DFT results

1. orthorhombic TiMo₃ (Immm, No. 71): r2SCAN absorptive part of the interband relative permittivity at 0.5 eV 79, absorptive part of the interband relative permittivity at 0.75 eV 59, absorptive part of the interband relative permittivity at 1 eV 56, absorptive part of the interband relative permittivity at 1.25 eV 48, absorptive part of the interband relative permittivity at 1.5 eV 40, absorptive part of the interband relative permittivity at 2 eV 31
2. Sc2S3 (C2/c), P substituting for S (site 1 of 2), 1 in 30: PBEsol (remark: doubtful: two programs disagree under PBEsol) max. atomic spin moment ms 0.446 μ_B
3. triclinic Cu₂MnAsO₆ (P1, No. 1): r²SCAN+U shifted to the HSE06 gap computed excess of the optical onset over the energy gap 0.24 eV, photon energy hν at the 10 per micron onset of direct absorption 1.34 eV, α_dir(589 nm) 31 per μm, theoretical maximum power conversion efficiency of a 0.5 μm thick solar cell from direct absorption 24.5 %
4. monoclinic V₄MnAl (C2/m, No. 12): r2SCAN electric field gradient (EFG) Vzz at manganese nuclei 1.86 ×10²¹ V/m², manganese electric field gradient (EFG) asymmetry parameter 0.72, size of the Mn NMR quadrupolar coupling CQ 14.9 MHz, highest NQR transition frequency for Mn 4.12 MHz, electric field gradient (EFG) Vzz at aluminum nuclei 0.51 ×10²¹ V/m², aluminum electric field gradient (EFG) asymmetry parameter 0.26